| crystal | symmetry | method | result |
|---|---|---|---|
| NiNb | P2_1/m | PBEsol | frequency of the lowest Γ-point optical mode (negative values denote imaginary frequencies) 99.12 cm^-1 |
| FeNb3(PO4)6 | R3 | r2SCAN+U | shear modulus 41.7 GPa; Young's modulus of elasticity 104 GPa; Poisson coefficient 0.24; density 3.13 g/cm^3; bulk modulus under hydrostatic loading 63.4 GPa; universal elastic anisotropy (AU) 1.5 |